Computed values

r2SCAN meta-GGA gives Pd5CdAl4 (P4/mmm) an ε2 at 3 eV excluding the intraband (Drude) term of 6.9 and an ε2 at 5 eV excluding the intraband (Drude) term of 5.3. r2SCAN meta-GGA gives ScMgRh (I4mm) an ε2 at 0.5 eV excluding the intraband (Drude) term of 91, an ε2 at 0.75 eV excluding the intraband (Drude) term of 64, an ε2 at 1 eV excluding the intraband (Drude) term of 47, an ε2 at 1.25 eV excluding the intraband (Drude) term of 27, an ε2 at 1.5 eV excluding the intraband (Drude) term of 18 and an ε2 at 2 eV excluding the intraband (Drude) term of 13. r2SCAN meta-GGA gives Sr3Ni4P4 (Immm) an ε2 at 3 eV excluding the intraband (Drude) term of 6.3 and an ε2 at 5 eV excluding the intraband (Drude) term of 6.4. r2SCAN meta-GGA predicts that Sc4CoRhCu2 (R-3m) has an ε2 at 3 eV excluding the intraband (Drude) term of 8.6 and an ε2 at 5 eV excluding the intraband (Drude) term of 9.6. r2SCAN meta-GGA predicts that NiPt (P-6m2) has an ε2 at 0.5 eV excluding the intraband (Drude) term of 76, an ε2 at 0.75 eV excluding the intraband (Drude) term of 57, an ε2 at 1 eV excluding the intraband (Drude) term of 40, an ε2 at 1.25 eV excluding the intraband (Drude) term of 40, an ε2 at 1.5 eV excluding the intraband (Drude) term of 40 and an ε2 at 2 eV excluding the intraband (Drude) term of 23. r²SCAN+rVV10 predicts that BaPd4Bi12 (Im-3) has an ε2 at 3 eV excluding the intraband (Drude) term of 13 and an ε2 at 5 eV excluding the intraband (Drude) term of 5.1. r2SCAN meta-GGA predicts that Ca2Rh3Ga (R-3m) has an ε2 at 3 eV excluding the intraband (Drude) term of 8.5 and an ε2 at 5 eV excluding the intraband (Drude) term of 7.2. r2SCAN meta-GGA gives Pd15Sn4Sb (P4/mmm) an ε2 at 0.5 eV excluding the intraband (Drude) term of 35, an ε2 at 0.75 eV excluding the intraband (Drude) term of 37, an ε2 at 1 eV excluding the intraband (Drude) term of 45, an ε2 at 1.25 eV excluding the intraband (Drude) term of 61, an ε2 at 1.5 eV excluding the intraband (Drude) term of 49 and an ε2 at 2 eV excluding the intraband (Drude) term of 33. r2SCAN meta-GGA gives LaTcSiN (P4/nmm) an ε2 at 0.5 eV excluding the intraband (Drude) term of 7.2, an ε2 at 0.75 eV excluding the intraband (Drude) term of 14, an ε2 at 1 eV excluding the intraband (Drude) term of 16, an ε2 at 1.25 eV excluding the intraband (Drude) term of 11, an ε2 at 1.5 eV excluding the intraband (Drude) term of 12 and an ε2 at 2 eV excluding the intraband (Drude) term of 12. r²SCAN+rVV10 predicts that NiPtTe4 (P2/m) has an ε2 at 3 eV excluding the intraband (Drude) term of 9.7 and an ε2 at 5 eV excluding the intraband (Drude) term of 5.9. r2SCAN meta-GGA gives LaAgSn2 (P4/nmm) an ε2 at 3 eV excluding the intraband (Drude) term of 10 and an ε2 at 5 eV excluding the intraband (Drude) term of 6.2. r2SCAN meta-GGA predicts that YMgRh4 (F-43m) has an ε2 at 3 eV excluding the intraband (Drude) term of 8.8 and an ε2 at 5 eV excluding the intraband (Drude) term of 8.0.